r2SCAN+U+rVV10 run on Co₇Si₆O₁₂Cl₁₄ (P3̄, no. 147), temperature: 300 (remark: without scattering by spins) finished: lattice thermal conductivity in r2SCAN+U with dispersion forces at 300 K in the best direction = 14.3 W/(m K), mean lattice thermal conductivity with one isotope of each element at 300 K by the Boltzmann equation in r2SCAN+U = 9.91 W/(m K), lattice thermal conductivity along a at 300 K by the Boltzmann equation in r2SCAN+U = 14.33 W/(m K), lattice thermal conductivity along b at 300 K by the Boltzmann equation in r2SCAN+U = 14.33 W/(m K), lattice thermal conductivity along c at 300 K by the Boltzmann equation in r2SCAN+U = 0.60 W/(m K)